Computed values

* TlInCl$_2$F$_4$ (space group C2/m): r2SCAN meta-GGA mean distance d$_{avg}$ of the 4 nearest atoms from the In site 2.073 angstrom